Simulation summary

rhombohedral Ir3Si7Y (space group R-3c)
functional: r2SCAN
formation energy: -0.8 eV per atom

orthorhombic Cd2HgSeTe3Zn (space group Pmm2)
functional: r2SCAN
formation energy: -0.5 eV per atom

Ga31ZrO48 (space group Cm)
functional: r2SCAN
formation energy: -2.1 eV per atom

Sr3Mn2ZrO9 (space group P-3m1)
functional: r2SCAN+U
formation energy: -2.9 eV per atom

orthorhombic GaO6SnTa (space group Pnc2)
functional: r2SCAN+rVV10
formation energy: -2.5 eV per atom

hexagonal In2SiTi6 (space group P-62m)
functional: r2SCAN
formation energy: -0.3 eV per atom

tetragonal AgCCrSc2 (space group P4/mmm)
functional: r2SCAN
formation energy: -0.3 eV per atom

cubic NZr4 (space group Pm-3m)
functional: WC
formation energy: -0.8 eV per atom